Simulation summary

[HSEsol] BaYZrN3 [C2/c]: volume = 17 Å³ per atom
[DFT-r2SCAN] La2Ni4SnGe3 [P-4m2]: colour CIELAB (L*) = 73, colour CIELAB (a*) = 1, colour CIELAB (b*) = 7, colour CIELAB (C*) = 7
[r²SCAN+rVV10] Mo1 Nb6 Ru1 (100) [I4/mmm, #139]: work function = 4.5 eV
[r²SCAN+rVV10] I1 Li1 Sr1 Te1 [R3̄m, #166]: formation energy = -1.7 eV per atom
[DFT-PBEsol] Cs2Sn2Br5I [Amm2]: volume = 39 Å³ per atom
[DFT-r2SCAN] F6 K4 Pb1 [R3̄c, #167]: bulk modulus = 26 GPa
[DFT-r2SCAN] Ni5 Zn2 [Cccm, #66]: field gradient Vzz (Zn) = 4.20 ×10²¹ V/m², field gradient's asymmetry (Zn) = 0.77, quadrupole coupling size (Zn) = 12.4 MHz, highest NQR line (Zn) = 3.41 MHz
[r²SCAN+rVV10] vanadia [P2₁/m, #11]: shear modulus = 37 GPa, Young's modulus = 93 GPa